DFT results

formula, space group, functional, result
hexagonal Gd2O3, "P-3m1, No. 164", DFT-PBEsol, unit-cell volume (5 atoms) 69.37 Å³; volume per atom 13.87 Å³
AlGa4P3As2, "Imm2, No. 44", PET-OMAD-S (machine-learned potential), unit-cell volume 423.4 Å³; number of formula units Z 2
SbAl3N2P2, "P3m1, No. 156", MACE-MPA-0 (machine-learned potential), unit-cell volume 129.7 Å³; number of formula units Z 1; volume per atom 16.21 Å³
CsGeTeS2, "P1, No. 1", DFT-r2SCAN, unit-cell volume (10 atoms) 361.0 Å³
Fe5CoPt4, Pmmm, EAM (force field), unit-cell volume (Z = 1) 125.1 Å³; volume per atom 12.51 Å³
SnY2CuS6, "P-6m2, No. 187", DFT-PBE, unit-cell volume (10 atoms) 238.9 Å³
NiCsAs, "Pnma, No. 62", DFT-r2SCAN, unit-cell volume 368.3 Å³; number of atoms in the cell 12
Ti4WCo, Cmmm, HISS+SOC, unit-cell volume (12 atoms) 183.4 Å³
SnPbSc2O6, "Pmm2, No. 25", DFT-PBE, unit-cell volume (10 atoms) 168.5 Å³
BiBa6B3S12, "P21/c, No. 14", r2SCAN+D4, unit-cell volume (88 atoms) 2255 Å³; volume per atom 25.63 Å³
Ta2LiCsO6, "R3m, No. 160", MACE-MPA-0 (machine-learned potential), "unit-cell volume (hexagonal axes, 30 atoms) 412.9 Å³"
Co3Li2O6, "Cc, No. 9", r2SCAN+U+rVV10, unit-cell volume 384.6 Å³; number of atoms in the cell 44
W2AlAgO8, "P2/c, No. 13", DFT-PBEsol, unit-cell volume 273.3 Å³; number of formula units Z 2; volume per atom 11.39 Å³
ZnCu4Er, "F-43m, No. 216", PET-OMat-S (machine-learned potential), unit-cell volume (Z = 4) 351.1 Å³
AlIn3NP3, Cm, DFT-r2SCAN, unit-cell volume (Z = 2) 340.9 Å³; volume per atom 21.30 Å³
MnAl2O5, C2/c, r2SCAN+U, unit-cell volume (Z = 4) 288.0 Å³